{"compound": "Mn(CO₃)(O₂)", "space_group": "P1", "method": "r2SCAN+U+rVV10", "longitudinal sound velocity vL [km s⁻¹]": 4.18, "S-wave velocity VS [km s⁻¹]": 2.36, "average acoustic velocity [km s⁻¹]": 2.62, "ΘD [K]": 339, "minimum lattice thermal conductivity [W/(m·K)]": 0.93}